Computed values

Formula & Space group & Theory & Result \\
\hline
Ta4WRh & P4/mmm & DFT (r2SCAN) & number of 5d electrons per tantalum atom in filled states 3.9; occupied Ta 5d band centre relative to E$_F$ -2.45 eV; number of 5d electrons per tungsten atom in filled states 5.0; occupied W 5d band centre relative to E$_F$ -2.18 eV; number of 4d electrons per rhodium atom in filled states 8.2; occupied Rh 4d band centre relative to E$_F$ -3.68 eV \\
NaGa2PaCl8 & P2/m & r2SCAN+rVV10 & number of 4s electrons per gallium atom in filled states 1.9; normalized first moment of the occupied Ga 4s projected density of states about the VBM -2.65 eV; number of 4p electrons per gallium atom in filled states 0.9; number of 6d electrons per protactinium atom in filled states 2.5; number of 5f electrons per protactinium atom in filled states 1.6; normalized first moment of the occupied Pa 5f projected density of states about the VBM -3.05 eV \\
ScAgIn & P6$_3$/mmc & DFT (r2SCAN) & number of 5p electrons per indium atom in filled states 2.7; occupied In 5p band centre relative to E$_F$ -2.45 eV \\
Pd$_2$PtB & Imm2 & DFT (r2SCAN) & number of 4d electrons per palladium atom in filled states 9.2; occupied Pd 4d band centre relative to E$_F$ -3.12 eV; number of 5d electrons per platinum atom in filled states 8.9; occupied Pt 5d band centre relative to E$_F$ -3.67 eV; number of 2p electrons per boron atom in filled states 2.3; occupied B 2p band centre relative to E$_F$ -5.29 eV \\
MnCo2ZnN & P4/mmm & DFT (r2SCAN) & number of 3d electrons per manganese atom in filled states 5.7; occupied Mn 3d band centre relative to E$_F$ -2.92 eV; number of 3d electrons per cobalt atom in filled states 7.8; occupied Co 3d band centre relative to E$_F$ -2.26 eV; number of 3d electrons per zinc atom in filled states 10; occupied Zn 3d band centre relative to E$_F$ -7.52 eV \\
BaYF$_5$ & P2$_1$/m & DFT (r2SCAN) & number of 5p electrons per barium atom in filled states 5.9; normalized first moment of the occupied Ba 5p projected density of states about the VBM -8.35 eV; number of 4d electrons per yttrium atom in filled states 1.0; normalized first moment of the occupied Y 4d projected density of states about the VBM -2.11 eV; number of 2p electrons per fluorine atom in filled states 5.7; normalized first moment of the occupied F 2p projected density of states about the VBM -1.34 eV \\
GdPb$_3$ & Pm$\bar{3}$m & DFT (r2SCAN) & number of 6p electrons per lead atom in filled states 2.4; occupied Pb 6p band centre relative to E$_F$ -2.71 eV \\
La$_2$YMnS$_5$ & Cmc2$_1$ & DFT (r2SCAN) & number of 3p electrons per sulfur atom in filled states 4.7; occupied S 3p band centre relative to E$_F$ -4.63 eV \\
Ti$_6$InAl$_5$ & Immm & DFT (r2SCAN) & number of 3d electrons per titanium atom in filled states 3.0; occupied Ti 3d band centre relative to E$_F$ -1.32 eV; number of 5s electrons per indium atom in filled states 1.1; occupied In 5s band centre relative to E$_F$ -6.45 eV; number of 5p electrons per indium atom in filled states 2.5; occupied In 5p band centre relative to E$_F$ -3.11 eV \\
Nb$_8$Ni$_2$PdSb$_4$ & I$\bar{4}$2m & DFT (r2SCAN) & number of 5s electrons per antimony atom in filled states 1.4; occupied Sb 5s band centre relative to E$_F$ -10.47 eV; number of 5p electrons per antimony atom in filled states 3.4; occupied Sb 5p band centre relative to E$_F$ -3.88 eV \\
CsK2CeF6 (cesium potassium cerium fluoride) & R3, rhombohedral & r2SCAN+U & number of 4f electrons per cerium atom in filled states 1.2; normalized first moment of the occupied Ce 4f projected density of states about the VBM -0.45 eV; number of 2p electrons per fluorine atom in filled states 5.6; normalized first moment of the occupied F 2p projected density of states about the VBM -5.16 eV \\
KCdICl$_2$ & Cmcm & r2SCAN+rVV10 & number of 3p electrons per potassium atom in filled states 6.0; normalized first moment of the occupied K 3p projected density of states about the VBM -11.54 eV; number of 4d electrons per cadmium atom in filled states 10; normalized first moment of the occupied Cd 4d projected density of states about the VBM -7.23 eV; number of 5p electrons per iodine atom in filled states 5.6; normalized first moment of the occupied I 5p projected density of states about the VBM -0.83 eV \\
La2PtAuAl6 & P4mm & DFT (r2SCAN) & number of 5d electrons per gold atom in filled states 9.5; occupied Au 5d band centre relative to E$_F$ -5.66 eV; number of 3p electrons per aluminum atom in filled states 2.2; occupied Al 3p band centre relative to E$_F$ -3.03 eV \\
Cr$_4$GeAsN$_2$ & P$\bar{6}$m2 & DFT (r2SCAN) & number of 3d electrons per chromium atom in filled states 4.8; occupied Cr 3d band centre relative to E$_F$ -2.80 eV; number of 4s electrons per germanium atom in filled states 1.5; occupied Ge 4s band centre relative to E$_F$ -9.03 eV; number of 4p electrons per germanium atom in filled states 2.9; occupied Ge 4p band centre relative to E$_F$ -3.54 eV \\
LiSrTeI & R$\bar{3}$m & r2SCAN+rVV10 & number of 5s electrons per tellurium atom in filled states 1.8; normalized first moment of the occupied Te 5s projected density of states about the VBM -9.55 eV; number of 5p electrons per tellurium atom in filled states 5.4; normalized first moment of the occupied Te 5p projected density of states about the VBM -1.10 eV; number of 5p electrons per iodine atom in filled states 5.7; normalized first moment of the occupied I 5p projected density of states about the VBM -1.72 eV \\
TeF$_4$ & P2$_1$2$_1$2$_1$ & r2SCAN+rVV10 & number of 5s electrons per tellurium atom in filled states 1.6; normalized first moment of the occupied Te 5s projected density of states about the VBM -7.51 eV; number of 5p electrons per tellurium atom in filled states 1.5; normalized first moment of the occupied Te 5p projected density of states about the VBM -4.56 eV; number of 2p electrons per fluorine atom in filled states 5.6; normalized first moment of the occupied F 2p projected density of states about the VBM -3.07 eV \\